Computed values

GaO in Immm / r2SCAN meta-GGA / volume of the conventional unit cell 107.0 Å³ / number of formula units Z 4
hexagonal ScV₂ in #191 / DFT-LDA / unit-cell volume 45.88 Å³ / number of formula units Z 1
MgSnZn2O4 in C2/m / PBE+D3(BJ) / volume of the conventional unit cell (16 atoms) 189.1 Å³
tetragonal Cs₄TlI₄Cl in #79 / DFT (PBEsol) / unit cell volume 1012 Å³ / number of atoms in the cell 20
orthorhombic ScAgGa₂ in #62 / r2SCAN meta-GGA / cell volume V 279.8 Å³ / number of formula units Z 4
monoclinic ZrGeSiN₄ in #6 / PET-OMAD-S+D3(BJ) (machine-learned potential) / volume of the conventional unit cell (14 atoms) 171.4 Å³ / volume per atom 12.25 Å³
InAuSb2 in P3m1 / DFT (PBEsol) / cell volume V 123.6 Å³ / number of formula units Z 1
Pt3Cu2 in R-3m / mBEEF / volume of the conventional unit cell (hexagonal axes) 202.1 Å³ / number of atoms in the cell 15 / volume per atom 13.47 Å³
monoclinic Cu₂Mn₃O₈ in #12 / r²SCAN+U / volume of the conventional unit cell (26 atoms) 262.1 Å³
tetragonal Mg₅TeSe₂S₂ in #119 / r²SCAN+rVV10 / conventional cell volume 517.2 Å³ / number of formula units Z 2
tetragonal CuAl₂AsSe₂ in #119 / r2SCAN meta-GGA / unit cell volume 264.3 Å³ / number of formula units Z 2 / volume per atom 22.02 Å³
hexagonal SrAuGe in #194 / r2SCAN meta-GGA / unit cell volume 152.8 Å³ / number of formula units Z 2 / volume per atom 25.46 Å³
rhombohedral Sb₈Se₃ in #166 / rVV10 / volume of the unit cell (hexagonal axes) 1023 Å³ / number of atoms in the cell 33 / volume per atom 30.99 Å³
TaGaC in P-3m1 / r2SCAN meta-GGA / cell volume V 84.66 Å³ / number of atoms in the cell 6
α-cristobalite silica / PET-OMat-S (machine-learned potential) / volume of the conventional unit cell 183.3 Å³ / number of atoms in the cell 12 / volume per atom 15.27 Å³
θ-tantalum nitride / r²SCAN+rVV10 / volume of the unit cell 21.55 Å³ / number of formula units Z 1
orthorhombic Pd₃CuAu₄ in #65 / PET-OMAD-S (machine-learned potential) / unit-cell volume (Z = 2) 245.5 Å³
rhombohedral Nb₂V₃Fe in #166 / r2SCAN meta-GGA / unit-cell volume (hexagonal axes) 262.8 Å³ / number of formula units Z 3
hexagonal WZrS₂Te₂ in #187 / r²SCAN+rVV10 / cell volume V 135.9 Å³ / number of atoms in the cell 6
tetragonal BaYO₂Cl in #99 / r2SCAN meta-GGA / unit-cell volume (5 atoms) 115.4 Å³
tetragonal ZrPtIn₂ in #123 / DFT (PBEsol) / unit-cell volume 77.36 Å³ / number of formula units Z 1 / volume per atom 19.34 Å³
orthorhombic GeSi₃C₄ in #25 / GFN1-xTB (tight binding) / cell volume V 97.22 Å³ / number of atoms in the cell 8
monoclinic Al₇InGa₂P₁₀ in #6 / DFT (PBE) / volume of the conventional unit cell (20 atoms) 427.5 Å³
Ca4CdTe5 in I4/mmm / DFT (PBEsol) / unit cell volume (Z = 2) 608.0 Å³